r2SCAN+rVV10 predicts that ReNiCu2Te4 (space group Fmm2) has a net moment per formula unit of 0.99 μB.
DFT (r2SCAN) predicts that GaBeTa (space group C2/m) has a total spin moment of 0.00 μB per formula unit.
r2SCAN+rVV10 gives platinum dibismuthide (PtBi2) (space group I4/mmm) a magnetic moment of 0.00 μB per formula unit.
r2SCAN+rVV10 gives LiSc2O3 (space group Cmmm) a magnetic moment of 0.00 μB per formula unit.
DFT (r2SCAN) predicts that Mn4ScP2 (space group P42/mnm) has a total magnetic moment of 0.00 μB per formula unit.
DFT (r2SCAN) predicts that In2PbBaGe8N14 (space group Cm) has a magnetic moment of 0.00 μB per formula unit.
r2SCAN+rVV10 predicts that C2O2N2Br2 (space group P212121) has a total spin moment per formula unit of 0.00 μB.
DFT (r2SCAN) predicts that IrPbBa2O6 (space group C2/m) has a net moment of 0.00 μB/formula unit.
DFT (r2SCAN) gives Fe5HfS8 (space group R-3m) a total spin moment of 2.09 μB/formula unit.
DFT (r2SCAN) predicts that CoFe2Ti3As3 (space group Amm2) has a magnetic moment of 0.00 μB per formula unit.
DFT-PBE gives In2VMn3B4 (space group Cm) (remark: another spin order may be lower) a total spin moment of 2.87 μB/formula unit.
DFT (r2SCAN) gives Pt5La2Si3 (space group Ibam) a magnetic moment per formula unit of 0.00 μB.